Calculated properties

| Compound | Symmetry | Theory | Surface energy γ [J/m2] |
|---|---|---|---|
| (0001)-oriented trigonal BaCu₂SnS₄ surface | P3₁21, #152 | r²SCAN | 0.5 |